Compound & Space group & Functional & Result \\
\hline
ordered Ga$_{0.25}$Al$_{0.75}$Sb & Cm & PET-OMAD-S (machine-learned potential) & lowest optical phonon frequency at Γ (imaginary shown as negative) 45.16 cm-1; α$_V$/3 (300 K) 3.237 10⁻⁶/K; Gruneisen gamma at 300 K 0.371; heat capacity at 300 K under constant pressure 46.16 J/(mol K); S_298.15 70.48 J/(mol K) \\
Rb$_2$CuRhCl$_6$ & Fm$\bar{3}$m & r²SCAN & S$_{vib}$(50 K) 62 J/(mol K); S$_{vib}$(100 K) 163 J/(mol K); S$_{vib}$(200 K) 308 J/(mol K); S$_{vib}$(298 K) 401 J/(mol K); S$_{vib}$(600 K) 572 J/(mol K); S$_{vib}$(1000 K) 698 J/(mol K) \\